DFT results

Nb5Mo4Co (P4/mmm) by r2SCAN -> unscreened intraband plasma energy 5.72 eV, lowest of the three principal unscreened plasma energies 4.44 eV, lowest bulk plasmon energy 11.28 eV, −ε1/ε2 at 633 nm 0.16, solar absorptance αs (opaque) 34 %, T_vis of a 10 nm film 18 %
AgPd2Rh3Se8 (R3m) by r2SCAN -> unscreened intraband plasma energy 2.28 eV, lowest of the three principal unscreened plasma energies 2.20 eV, lowest bulk plasmon energy 19.49 eV, solar absorptance αs (opaque) 53 %, T_vis of a 10 nm film 27 %, spectral extent of optical hyperbolicity 0.00 eV